| Formula | Symmetry | Functional | Remark | Result |
|---|---|---|---|---|
| ZnMg3Se3Te | Cm, No. 8 | r²SCAN | - | unit-cell volume 432.8 Å³; number of formula units Z 2 |
| Ga4Mn3 | P4/mmm, No. 123 | r²SCAN | - | unit cell volume 107.9 Å³; number of atoms in the cell 7 |
| Al4RuMn3 | Pmma, No. 51 | r²SCAN | - | unit cell volume 219.8 Å³; number of atoms in the cell 16 |
| Rh2NbYSb2 | Pmn21, No. 31 | r²SCAN | - | cell volume V (Z = 2) 254.4 Å³ |
| Co2RuNb | P4/mmm, No. 123 | r²SCAN | - | conventional cell volume (4 atoms) 50.72 Å³ |
| CoSnF7 | R-3 | r²SCAN+U+rVV10 | - | cell volume V (hexagonal axes) 2025 Å³; number of formula units Z 18 |
| K3Ir9In3Sn8 | P-6m2 | r²SCAN+rVV10 | - | unit cell volume (23 atoms) 555.9 Å³; volume per atom 24.17 Å³ |
| γ-CuBr | F-43m, No. 216 | r²SCAN+D4 | - | unit cell volume (8 atoms) 178.2 Å³; volume per atom 22.27 Å³ |
| Cd2K2F2BrCl3 | Pm, No. 6 | SevenNet-0+D3(BJ) (machine-learned potential) | - | cell volume (Z = 1) 268.0 Å³; volume per atom 26.80 Å³ |
| TiAlLaBaO6 | R3m, No. 160 | r²SCAN | - | unit cell volume (hexagonal axes) 710.4 Å³; number of atoms in the cell 60; volume per atom 11.84 Å³ |
| LuNpN2 | R-3m | r²SCAN | - | cell volume V (hexagonal axes) 170.5 Å³; number of formula units Z 3 |
| ST12 Ge | - | GGA-PBE | - | unit cell volume (12 atoms) 259.4 Å³ |
| CoFeSr2N4 | Cmc21, No. 36 | GGA-PBEsol | - | volume of the unit cell 433.9 Å³; number of formula units Z 4 |
| HfSc14MnO24 | P-1, No. 2 | PBE0 | - | unit-cell volume 477.6 Å³; number of formula units Z 1 |
| TaVN2 | P-6m2 | PET-OMat-S (machine-learned potential) | - | unit cell volume 39.34 Å³; number of atoms in the cell 4 |
| Al2NiTa | I-4m2, No. 119 | EAM (force field) | doubtful: it relaxed to a cell whose proportions differ from the given one's by over 8% | unit cell volume 121.4 Å³; number of formula units Z 2; volume per atom 15.17 Å³ |
| FeUO4 | Pca21 | r²SCAN+U | - | unit cell volume 305.8 Å³; number of formula units Z 4 |
| SnZnAg2S4 | I-4, No. 82 | GGA-PBEsol | - | cell volume V (Z = 2) 356.4 Å³ |
| 10H-SiC | P3m1, No. 156 | HSE | - | unit cell volume (Z = 10) 205.6 Å³; volume per atom 10.28 Å³ |
| Al5PAs4 | I-4, No. 82 | PET-OMat-S+D3(BJ) (machine-learned potential) | - | volume of the unit cell 444.7 Å³; number of atoms in the cell 20 |
| ZrScB4 | P6/mmm, No. 191 | r²SCAN | - | cell volume V (Z = 1) 61.02 Å³ |
| AgC2N3 | Cmcm, No. 63 | GGA-PBEsol | - | cell volume (Z = 4) 350.8 Å³ |
| W3MoSe8 | P-6m2 | LDA | - | volume of the unit cell 233.0 Å³; number of atoms in the cell 12 |
| PuScNaCl6 | P-31c, No. 163 | r²SCAN+rVV10 | - | cell volume 473.8 Å³; number of atoms in the cell 18 |